{"formula": "TiH1.90 (fct)", "source": "experimental", "Sommerfeld coefficient [mJ/(mol K²)]": 5.5}
{"formula": "Zr0.7Ni0.3", "source": "experimental", "Sommerfeld coefficient [mJ/(mol K²)]": 4.04}
{"formula": "UPt2 (polycrystal)", "source": "experimental", "Sommerfeld coefficient [mJ/(mol K²)]": 77.1}
{"formula": "Ce5Si3 (I4/mcm, Cr5B3 type, low-temperature value, magnetically ordered state, zero field)", "source": "experimental", "Sommerfeld coefficient [mJ/(mol K²)]": 1248}
{"formula": "Al (fcc)", "source": "experimental", "Sommerfeld coefficient [mJ/(mol K²)]": 1.35}
{"formula": "Ti (low temperature)", "source": "experimental", "Sommerfeld coefficient [mJ/(mol K²)]": 3.3}
{"formula": "YbCo2Zn20 (Fd-3m, CeCr2Al20 type, approximate, heavy-fermion low-temperature value)", "source": "experimental", "Sommerfeld coefficient [mJ/(mol K²)]": 8050}
{"formula": "Ni (ferromagnetic state, below Curie temperature)", "source": "experimental", "Sommerfeld coefficient [mJ/(mol K²)]": 7}
{"formula": "Cu (approximate)", "source": "experimental", "Sommerfeld coefficient [mJ/(mol K²)]": 0.7}
{"formula": "Y2C3 (low-Tc phase, Tc 10.0 K)", "source": "experimental", "Sommerfeld coefficient [mJ/(mol K²)]": 2.8}
{"formula": "Os", "source": "experimental", "Sommerfeld coefficient [mJ/(mol K²)]": 2.3}
{"formula": "Ir (Fm-3m, fcc)", "source": "experimental", "Sommerfeld coefficient [mJ/(mol K²)]": 3.2}
{"formula": "Hf2Rh (annealed 2 h at 1300 C)", "source": "experimental", "Sommerfeld coefficient [mJ/(mol K²)]": 8.37}
{"formula": "Mn (α)", "source": "experimental", "Sommerfeld coefficient [mJ/(mol K²)]": 12.7}
{"formula": "HfC", "source": "experimental", "Sommerfeld coefficient [mJ/(mol K²)]": 0.75}
{"formula": "YS", "source": "experimental", "Sommerfeld coefficient [mJ/(mol K²)]": 3}
{"formula": "YbCu5 (F-43m, C15b (AuBe5 type))", "source": "experimental", "Sommerfeld coefficient [mJ/(mol K²)]": 550.2}
{"formula": "V (Im-3m, bcc)", "source": "experimental", "Sommerfeld coefficient [mJ/(mol K²)]": 9.2}
{"formula": "Sn", "source": "experimental", "Sommerfeld coefficient [mJ/(mol K²)]": 1.78}
{"formula": "CeCoIn5", "source": "experimental", "Sommerfeld coefficient [mJ/(mol K²)]": 350}
{"formula": "Pd (low temperature)", "source": "experimental", "Sommerfeld coefficient [mJ/(mol K²)]": 9.2}
{"formula": "USnPt (F-43m, MgAgAs type)", "source": "experimental", "Sommerfeld coefficient [mJ/(mol K²)]": 10.89}
{"formula": "In", "source": "experimental", "Sommerfeld coefficient [mJ/(mol K²)]": 1.672}
{"formula": "CeOs4Sb12 (Im-3, filled skutterudite, approximate value)", "source": "experimental", "Sommerfeld coefficient [mJ/(mol K²)]": 92}